MgO6Ta2 (#60); DFT (r2SCAN); ratio of bulk to shear moduli (K/G): 1.86; compressional wave velocity: 5.84 km s⁻¹; sound velocity vT (shear mode): 3.27 km s⁻¹; average speed of sound: 3.64 km s⁻¹; ΘD: 482 K; minimum lattice thermal conductivity κ_min: 1.4 W m⁻¹ K⁻¹
Ba2SnTe2S2 (P21/m), at 600 K; r²SCAN+rVV10; κph ∥ a: 0.39 W m⁻¹ K⁻¹; phonon thermal conductivity along b: 0.42 W m⁻¹ K⁻¹; κ_lat (c axis): 0.44 W m⁻¹ K⁻¹
SnTe4Y2 (#12), (100) surface plane, a half layer of Sn termination above Te; r²SCAN+rVV10; outward relaxation of surface Sn atoms relative to the slab center: -0.37 Å
InLiMg2Se4 (#31), point defect Sn_In; r²SCAN+rVV10 with HSE06 band edges; ZPL energy for hole capture by the 0 charge state: 2.06 eV; E_rel (h⁺ capture at q = 0): 0.52 eV; mean phonon energy Eph for capture of a hole by the 0 charge state: 26 meV; lower-bound estimate of the Huang–Rhys parameter S for hole trapping in charge state 0: 19.8; classical barrier height Eb for nonradiative h⁺ capture at q = 0: 1.15 eV; emission peak energy for radiative hole capture in charge state 0: 1.54 eV
CrO4Pd (#65); DFT (r2SCAN); 44 component of the elastic stiffness tensor in Voigt notation: 175 GPa; 55 component of the elastic stiffness tensor in Voigt notation: 65.1 GPa; 66 component of the elastic stiffness tensor in Voigt notation: 27.1 GPa
Co6Fe (#148); r²SCAN+rVV10; magnetic moment: 1.9 Bohr magnetons per atom
PtSnY (#189); DFT (r2SCAN); ρ(300 K): 30 micro-ohm cm
Tb2Te4O11 (C2/c); DFT (r2SCAN); conduction-band Fröhlich electron–phonon coupling constant: 3.74; binding energy of the electron polaron: 199 meV; hole Fröhlich coupling constant: 4.24; h⁺ polaron binding energy: 229 meV; mean LO phonon frequency ωLO: 50 meV
Cu1−xAgx (x = 0.254) (#225), randomly mixed alloy; DFT (r2SCAN); V/N: 13 Å³/atom
C13H17NO4S (P21); r²SCAN+rVV10; electron effective mass me* at 6° from a: 17 m0; b-axis electron effective mass: 20 m0
AuInLiY (#216); DFT (PBEsol); lowest zone-center optical phonon frequency (negative if imaginary): 116.6 cm-1
ScSiZn (#62); DFT (r2SCAN); mean interband ε″ (800–2500 nm): 29